Simulation summary

With r²SCAN, we obtain for kagome Fe₃Sn₂ a volume of the unit cell (hexagonal axes, Z = 6) of 490.8 Å³ and a volume per atom of 16.36 Å³.